Computed values

We ran r2SCAN meta-GGA on Ga2GeS (I-42d, #122) and found that its mean phonon frequency (Ga) is 162 cm-1, its mean phonon frequency (Ge) is 191 cm-1 and its mean phonon frequency (S) is 240 cm-1. We ran r²SCAN+rVV10 on Rb3BS3 (P2_1/c, #14) and found that its mean phonon frequency (Rb) is 74 cm-1, its mean phonon frequency (B) is 619 cm-1 and its mean phonon frequency (S) is 211 cm-1. When NiZnMgF6 (P-31c, #163) is calculated with r²SCAN+U, the mean phonon frequency (Mg) is 352 cm-1, the mean phonon frequency (Zn) is 193 cm-1, the mean phonon frequency (Ni) is 224 cm-1 and the mean phonon frequency (F) is 311 cm-1. We ran r²SCAN+U on RuCoBiO6 (P312, #149) and found that its mean phonon frequency (Bi) is 94 cm-1, its mean phonon frequency (Co) is 326 cm-1, its mean phonon frequency (Ru) is 260 cm-1 and its mean phonon frequency (O) is 428 cm-1. When V2AgTlO6 (C2/c, #15) is calculated with r2SCAN meta-GGA, the mean phonon frequency (Tl) is 47 cm-1, the mean phonon frequency (Ag) is 78 cm-1, the mean phonon frequency (V) is 396 cm-1 and the mean phonon frequency (O) is 401 cm-1. We ran r²SCAN+rVV10 on Cd2SrSb2 (P-3m1, #164) and found that its mean phonon frequency (Sr) is 100 cm-1, its mean phonon frequency (Cd) is 87 cm-1 and its mean phonon frequency (Sb) is 108 cm-1. We ran r2SCAN meta-GGA on TlHP2O7 (P2_1/c, #14) and found that its mean phonon frequency (Tl) is 109 cm-1, its mean phonon frequency (H) is 1631 cm-1, its mean phonon frequency (P) is 629 cm-1 and its mean phonon frequency (O) is 502 cm-1. When VMgO3 (Pnma, #62) is calculated with r²SCAN+U, the mean phonon frequency (Mg) is 273 cm-1, the mean phonon frequency (V) is 308 cm-1 and the mean phonon frequency (O) is 441 cm-1. When MnSrPF (P4/nmm, #129) is calculated with r2SCAN meta-GGA, the mean phonon frequency (Sr) is 131 cm-1, the mean phonon frequency (Mn) is 184 cm-1, the mean phonon frequency (P) is 249 cm-1 and the mean phonon frequency (F) is 260 cm-1. When Bi2SiO5 (C2/c) is calculated with r2SCAN meta-GGA, the mean phonon frequency (Bi) is 100 cm-1, the mean phonon frequency (Si) is 571 cm-1 and the mean phonon frequency (O) is 407 cm-1. When příbramite (copper antimony diselenide) (Pnma, #62) is calculated with r²SCAN+rVV10, the mean phonon frequency (Cu) is 122 cm-1, the mean phonon frequency (Sb) is 102 cm-1 and the mean phonon frequency (Se) is 144 cm-1. When CMTC (HgCd(SCN)4) (I-4, #82) is calculated with r2SCAN meta-GGA, the mean phonon frequency (Hg) is 57 cm-1, the mean phonon frequency (Cd) is 106 cm-1, the mean phonon frequency (C) is 748 cm-1, the mean phonon frequency (N) is 539 cm-1 and the mean phonon frequency (S) is 242 cm-1. We ran r²SCAN+U on V2P3O12 (P-1, #2) and found that its mean phonon frequency (V) is 338 cm-1, its mean phonon frequency (P) is 624 cm-1 and its mean phonon frequency (O) is 507 cm-1. When Gd2SiO5 (C2/c) is calculated with r2SCAN meta-GGA, the mean phonon frequency (Gd) is 137 cm-1, the mean phonon frequency (Si) is 591 cm-1 and the mean phonon frequency (O) is 452 cm-1. When Ag2BaSe2 (Pnma, #62) is calculated with r²SCAN+rVV10, the mean phonon frequency (Ag) is 82 cm-1, the mean phonon frequency (Ba) is 77 cm-1 and the mean phonon frequency (Se) is 127 cm-1. When InSbTe2 (R3m, #160) is calculated with r²SCAN+rVV10, the mean phonon frequency is 76 cm-1, the Debye temperature of the mean phonon frequency is 145 K, the widest phonon gap is 0 cm-1, the zero point energy is 14.1 meV/atom and the isochoric specific heat at 298 K is 0.200 J/(g K). When Zr2NiS4 (Cm, #8) is calculated with r2SCAN meta-GGA, the mean phonon frequency (Ni) is 169 cm-1, the mean phonon frequency (Zr) is 161 cm-1 and the mean phonon frequency (S) is 273 cm-1. When Cs3Mo4O4(PO4)3 (P1) is calculated with r²SCAN+U, the mean phonon frequency (Cs) is 43 cm-1, the mean phonon frequency (Mo) is 228 cm-1, the mean phonon frequency (P) is 625 cm-1 and the mean phonon frequency (O) is 488 cm-1. When PdBF5 (P4/n, #85) is calculated with r2SCAN meta-GGA, the mean phonon frequency (Pd) is 158 cm-1, the mean phonon frequency (B) is 889 cm-1 and the mean phonon frequency (F) is 340 cm-1. When Ba5Os3O15Cl (P63cm) is calculated with r2SCAN meta-GGA, the mean phonon frequency (Ba) is 97 cm-1, the mean phonon frequency (Os) is 204 cm-1, the mean phonon frequency (Cl) is 106 cm-1 and the mean phonon frequency (O) is 430 cm-1. When SmLi3Sb2 (P-3m1, #164) is calculated with r2SCAN meta-GGA, the mean phonon frequency (Li) is 298 cm-1, the mean phonon frequency (Sm) is 92 cm-1 and the mean phonon frequency (Sb) is 105 cm-1. When orthorhombic lanthanum lutetium oxide is calculated with r2SCAN meta-GGA, the mean phonon frequency (La) is 129 cm-1, the mean phonon frequency (Lu) is 142 cm-1 and the mean phonon frequency (O) is 366 cm-1. When TiCrAgS4 (I2_12_12_1, #24) is calculated with r2SCAN meta-GGA, the mean phonon frequency is 217 cm-1, the Debye temperature of the mean phonon frequency is 416 K, the widest phonon gap is 12 cm-1, the zero point energy is 40.3 meV/atom and the isochoric specific heat at 298 K is 0.468 J/(g K). When ZrIn3Y3Te8 (R-3m, #166) is calculated with r²SCAN+rVV10, the mean phonon frequency (Y) is 130 cm-1, the mean phonon frequency (In) is 61 cm-1, the mean phonon frequency (Zr) is 131 cm-1 and the mean phonon frequency (Te) is 96 cm-1. When CdTl2GeTe4 (I-42m, #121) is calculated with r²SCAN+rVV10, the mean phonon frequency (Tl) is 38 cm-1, the mean phonon frequency (Cd) is 90 cm-1, the mean phonon frequency (Ge) is 175 cm-1 and the mean phonon frequency (Te) is 91 cm-1. When MnP-type RhSb is calculated with r2SCAN meta-GGA, the mean phonon frequency (Rh) is 138 cm-1 and the mean phonon frequency (Sb) is 145 cm-1. When V3ZrO9 (Cc, #9) is calculated with r²SCAN+U, the mean phonon frequency (Zr) is 193 cm-1, the mean phonon frequency (V) is 397 cm-1 and the mean phonon frequency (O) is 400 cm-1. When TiZrCuO5 (P2_12_12_1, #19) is calculated with r2SCAN meta-GGA, the mean phonon frequency (Cu) is 205 cm-1, the mean phonon frequency (Zr) is 200 cm-1, the mean phonon frequency (Ti) is 334 cm-1 and the mean phonon frequency (O) is 442 cm-1. When AgTbTe2 (P-42_1m, #113) is calculated with r²SCAN+rVV10, the mean phonon frequency (Ag) is 67 cm-1, the mean phonon frequency (Tb) is 94 cm-1 and the mean phonon frequency (Te) is 105 cm-1. When Pd2Ni2TiHf2As4 (Pm, #6) is calculated with r2SCAN meta-GGA, the mean phonon frequency (Hf) is 117 cm-1, the mean phonon frequency (Ti) is 215 cm-1, the mean phonon frequency (Ni) is 186 cm-1, the mean phonon frequency (Pd) is 128 cm-1 and the mean phonon frequency (As) is 190 cm-1. We ran r²SCAN+rVV10 on HgMg2Se3 (Cc, #9) and found that its mean phonon frequency (Mg) is 250 cm-1, its mean phonon frequency (Hg) is 59 cm-1 and its mean phonon frequency (Se) is 139 cm-1. We ran r2SCAN meta-GGA on BiAuO3 (Pbcm) and found that its mean phonon frequency (Bi) is 94 cm-1, its mean phonon frequency (Au) is 152 cm-1 and its mean phonon frequency (O) is 402 cm-1.